Calculated properties

compound, symmetry, system, theory, result
Co2 Fe1 Te4, C2/m, -, PBEsol+DMFT, Sommerfeld parameter γ 25.025 mJ/(mol K²)
Al1 Si1 Ti1, Cmcm, -, r2SCAN meta-GGA, convex hull distance ΔE_hull 55 meV atom⁻¹; cohesive energy 4.82 eV per atom; Fermi-level density of states 0.37 per eV per atom; bare linear specific-heat coefficient γb 2.58 mJ/(mol K²); ρ 3.83 g/cm3
Ta4Nb2Zn3C3, C2/c, -, r2SCAN meta-GGA, convex hull distance ΔE_hull 90 meV atom⁻¹; cohesive energy 6.44 eV per atom; Fermi-level density of states 0.25 per eV per atom; bare linear specific-heat coefficient γb 7.0 mJ/(mol K²); ρ 11.02 g/cm3; E_form (SOC) -0.451 eV per atom
C2 N1 Ti3, Immm, -, r2SCAN meta-GGA, convex hull distance ΔE_hull 0.0 meV atom⁻¹; cohesive energy 7.02 eV per atom; Fermi-level density of states 0.25 per eV per atom; bare linear specific-heat coefficient γb 3.54 mJ/(mol K²); ρ 5.08 g/cm3
lithium orthoplumbate (Li4PbO4), Cmcm, -, "r2SCAN, quasi-harmonic to first order, at constant pressure, with the electrons' part, if any", r2SCAN isobaric heat capacity at 300 K 171.0 J/(mol K)
Co1 Fe1 Pt2, P4/mmm, -, r2SCAN meta-GGA, convex hull distance ΔE_hull 0.0 meV atom⁻¹; cohesive energy 5.48 eV per atom; Fermi-level density of states 0.42 per eV per atom; bare linear specific-heat coefficient γb 3.96 mJ/(mol K²); ρ 15.36 g/cm3; E_form (SOC) -0.280 eV per atom
PtIn4, P4/mmm, -, r2SCAN meta-GGA, convex hull distance ΔE_hull 44 meV atom⁻¹; cohesive energy 3.38 eV per atom; Fermi-level density of states 0.43 per eV per atom; bare linear specific-heat coefficient γb 5.00 mJ/(mol K²); ρ 8.76 g/cm3; E_form (SOC) -0.321 eV per atom
La3RuGa, Pnma, -, r2SCAN meta-GGA, convex hull distance ΔE_hull 0.0 meV atom⁻¹; cohesive energy 4.67 eV per atom; Fermi-level density of states 0.62 per eV per atom; bare linear specific-heat coefficient γb 7.30 mJ/(mol K²); ρ 6.89 g/cm3
La1 N1 Ni1 Si1, P4/nmm, -, GGA-PBEsol, lowest Γ-point phonon frequency excluding acoustic modes (imaginary reported as negative) 110.0 cm⁻¹; mean linear expansion coefficient α at 300 K 8.284 10⁻⁶/K; Grüneisen parameter at 300 K 1.550; CP(T = 300 K) 86.76 J/(mol K); S(298.15 K) 98.20 J/(mol K)
Lu1 Ni4 P2, P42/mnm, -, "r2SCAN, harmonic", "ω_upper/ω_lower of the lowest phonon gap (r2SCAN, 1 if none) 1.13; phonon zero-point energy computed with the r2SCAN functional 40.6 meV atom⁻¹; r²SCAN-calculated S_vib at 298 K 192.5 J/(mol K)"
Ba3 O9 Pa1 Zr2, P-3m1, -, r2SCAN meta-GGA, convex hull distance ΔE_hull 23 meV atom⁻¹; cohesive energy 6.84 eV per atom; Fermi-level density of states 0.18 per eV per atom; bare linear specific-heat coefficient γb 6.5 mJ/(mol K²); ρ 6.76 g/cm3; E_form (SOC) -3.545 eV per atom
C1 S2 V2, P-3m1, "ultrathin sheet, layer count 2", PBEsol+DMFT, Sommerfeld parameter γ 4.245 mJ/(mol K²)
Pt2Cu3Ga, Pmm2, -, r2SCAN meta-GGA, convex hull distance ΔE_hull 107 meV atom⁻¹; cohesive energy 4.57 eV per atom; Fermi-level density of states 0.25 per eV per atom; bare linear specific-heat coefficient γb 3.54 mJ/(mol K²); ρ 13.54 g/cm3; E_form (SOC) -0.239 eV per atom
Au1 Ga8 Y2, P4/mmm, -, r2SCAN meta-GGA, convex hull distance ΔE_hull 82 meV atom⁻¹; cohesive energy 3.54 eV per atom; Fermi-level density of states 0.34 per eV per atom; bare linear specific-heat coefficient γb 8.8 mJ/(mol K²); ρ 7.34 g/cm3; E_form (SOC) -0.422 eV per atom
B2 Fe1 Ru1 Y1, I-4m2, -, r2SCAN meta-GGA, convex hull distance ΔE_hull 94 meV atom⁻¹; cohesive energy 5.92 eV per atom; Fermi-level density of states 0.48 per eV per atom; bare linear specific-heat coefficient γb 5.60 mJ/(mol K²); ρ 6.82 g/cm3
Mo1 Nb2 Rh1, Fm-3m, -, PBEsol+DMFT, Sommerfeld parameter γ 12.328 mJ/(mol K²)
Cu1 O2 Rb5 Te1, P4/mmm, -, r2SCAN+rVV10, Cv (T = 50 K) 119.7 J/(mol K); Cv (T = 100 K) 170.1 J/(mol K); Cv (T = 200 K) 199.8 J/(mol K); Cv (T = 298 K) 210.6 J/(mol K); Cv (T = 600 K) 220.5 J/(mol K); Cv (T = 1000 K) 223.2 J/(mol K)
Ga1 Rh2 Zr1, Fm-3m, -, PBEsol+DMFT, Sommerfeld parameter γ 10.652 mJ/(mol K²)
Cu15 Rh2 Y2, R-3m, -, r2SCAN meta-GGA, convex hull distance ΔE_hull 37 meV atom⁻¹; cohesive energy 4.24 eV per atom; Fermi-level density of states 0.42 per eV per atom; bare linear specific-heat coefficient γb 18.8 mJ/(mol K²); ρ 8.62 g/cm3
Ag1 Ca1 Sn3, Cmmm, -, r2SCAN meta-GGA, convex hull distance ΔE_hull 101 meV atom⁻¹; cohesive energy 3.19 eV per atom; Fermi-level density of states 0.30 per eV per atom; bare linear specific-heat coefficient γb 3.60 mJ/(mol K²); ρ 6.16 g/cm3; E_form (SOC) -0.239 eV per atom
tilasite (CaMg(AsO4)F), -, -, r2SCAN meta-GGA, vibrational entropy at 50 K 8.0 J/(mol K); vibrational entropy at 100 K 35.2 J/(mol K); vibrational entropy at 200 K 96.8 J/(mol K); vibrational entropy at 298 K 150.4 J/(mol K); vibrational entropy at 600 K 268.0 J/(mol K); vibrational entropy at 1000 K 364.8 J/(mol K)
Cs6 P4 V1, P63mc, -, r2SCAN+rVV10, convex hull distance ΔE_hull 15 meV atom⁻¹; cohesive energy 2.70 eV per atom; Fermi-level density of states 0.58 per eV per atom; bare linear specific-heat coefficient γb 15.0 mJ/(mol K²); ρ 3.83 g/cm3
Pd1 Pt3 Ti2, Cmmm, -, r2SCAN meta-GGA, convex hull distance ΔE_hull 54 meV atom⁻¹; cohesive energy 5.97 eV per atom; Fermi-level density of states 0.54 per eV per atom; bare linear specific-heat coefficient γb 7.56 mJ/(mol K²); ρ 14.41 g/cm3; E_form (SOC) -0.871 eV per atom
ordered Sc0.5In0.5N, Pna21, -, "r2SCAN, harmonic, at constant volume", "molar heat capacity at constant volume at 298 K (harmonic, r²SCAN) 38.0 J/(mol K)"